NiAs-type cobalt monoantimonide in P6_3/mmc | DFT-r2SCAN | magnitude of the spin contribution to the cobalt magnetic moment in the presence of SOC: 0.72 μ_B
rubidium metatitanate in Cmce | DFT-r2SCAN | position of the strongest infrared absorption band: 667 1/cm | highest infrared intensity among the vibrational modes: 1128 km/mol | combined IR intensity of all vibrational modes: 3567 km/mol | highest LO frequency of the IR-active modes: 860 1/cm